Calculated properties

MgCdZn2Se2S2 in C2, monoclinic, (001) biaxial strain, ε = -0.75% | r2SCAN meta-GGA | lowest zone-center optical phonon frequency (negative if imaginary) 66.48 cm⁻¹